Y11Ni4Al9 (space group Cmmm)
functional: DFT (r2SCAN)
average atomic basin volume of yttrium from Bader analysis: 16.9 Å3
average atomic basin volume of nickel from Bader analysis: 21.9 Å3
average atomic basin volume of aluminum from Bader analysis: 27.1 Å3